{"compound": "LaLuO₃", "space_group": "Pnma", "method": "r2SCAN", "specific heat at 300 K [J/(g K)]": 0.294}
{"compound": "W₃Rh₅", "space_group": "Amm2", "method": "PET-MAD-S 1.6 (machine-learned potential)", "remark": "without LO-TO splitting", "top optical phonon [cm⁻¹]": 244}
{"compound": "NiCuAs2", "space_group": "P-3m1", "method": "r2SCAN", "interband ε2 (3 eV)": 9.8, "interband ε2 (5 eV)": 6.7}
{"compound": "a-Al₃₀Y₁₀O₆₀", "method": "r2SCAN+rVV10", "remark": "a learned potential made the glass", "density [g/cm³]": 3.82}
{"compound": "CaGa2O4", "space_group": "Pna21", "system": "at 600 K", "method": "r2SCAN", "lattice thermal conductivity (a) [W/(m K)]": 1.3, "lattice thermal conductivity (b) [W/(m K)]": 1.3, "lattice thermal conductivity (c) [W/(m K)]": 1.6}
{"compound": "AuSiAs", "space_group": "C2", "method": "HSE06 + spin-orbit coupling", "undoped Seebeck coefficient with scattering by density of states (600 K) [μV/K]": 129, "undoped Seebeck coefficient with scattering by density of states (900 K) [μV/K]": 77}
{"compound": "Nb2S9", "space_group": "P-1", "system": "at 300 K", "method": "r2SCAN+rVV10", "lattice thermal conductivity (a) [W/(m K)]": 2.6, "lattice thermal conductivity (b) [W/(m K)]": 2.2, "lattice thermal conductivity (c) [W/(m K)]": 2.2}
{"compound": "NiAlCrO4", "space_group": "P41", "system": "at 300 K", "method": "r2SCAN+U", "frequency below which heat is carried in 100 nm grains (50%) [cm-1]": 113, "frequency below which heat is carried in 100 nm grains (90%) [cm-1]": 305}
{"compound": "RbAl(NH₂)₄", "space_group": "P4/n", "method": "r2SCAN+rVV10", "gap slope with pressure [meV/GPa]": 224, "computed gap slope with log volume [eV]": -4.26, "computed least direct gap slope with log volume [eV]": -4.27, "hydrostatic bulk modulus [GPa]": 19.0}
{"compound": "Tm6ReO12", "space_group": "R-3", "method": "r2SCAN", "bulk modulus [GPa]": 168}
{"compound": "SrZn₃", "space_group": "Pnma", "method": "r2SCAN", "states at the Fermi level per eV per atom of its element (Sr 4d)": 0.85, "states at the Fermi level per eV per atom of its element (Zn 3d)": 0.006}
{"compound": "PdAu6Zn5", "space_group": "Cmmm", "method": "r2SCAN", "reflectance (450 nm) [%]": 59, "reflectance (550 nm) [%]": 62, "reflectance (633 nm) [%]": 73, "reflectance (650 nm) [%]": 76}
{"compound": "NbB₃", "space_group": "C2/c", "method": "r2SCAN", "energy of formation [eV per atom]": -0.52}
{"compound": "Cs₃VTe₃S", "space_group": "Pnma", "method": "r2SCAN+rVV10", "energy of formation [eV per atom]": -1.12}
{"compound": "Sr2RhAuC", "space_group": "P4/mmm", "method": "r2SCAN", "computed band gap with spin-orbit coupling [eV]": 0.00}
{"compound": "MoTe", "space_group": "P63/m", "method": "r2SCAN", "net moment [μB per atom]": 0.00}